First-principles data

r²SCAN gives ThCr2Si2-type As$_2$LaNi$_2$ (biaxially strained by +1.5% in the (001) plane) an average volume per atom of 17.4 Å3/atom.